First-principles data

crystal & symmetry & functional & remark & result \\
\hline
Pt4Ge & P4/mbm & DFT (PBEsol) & - & net magnetic moment 0.00 μB/formula unit \\
iridium trioxide (IrO$_3$) & Cmcm, #63 & HSE06+D3 & - & total spin moment 0.00 μB per formula unit \\
Y$_2$ScS$_2$ & I4/mmm, #139 & r2SCAN meta-GGA & - & magnetic moment per formula unit 0.00 μB \\
BeP & C2/m, #12 & r2SCAN meta-GGA & - & net moment 0.00 μB/formula unit \\
EuMg2Au & Cmcm & PBEsol+SOC & another spin order may be lower & net moment 6.97 μB/formula unit \\
Hf$_2$TiPt$_3$Zn$_3$ & Cmcm, #63 & r2SCAN meta-GGA & - & magnetic moment 0.00 μB/formula unit \\
MnFe$_5$Co$_2$ & Cmm2, #35 & DFT (PBEsol) & another spin order may be lower & net moment 15.32 μB/formula unit \\
La$_3$Ni$_4$P$_4$ & Immm, #71 & r2SCAN+rVV10 & - & magnetic moment 0.00 μB per formula unit \\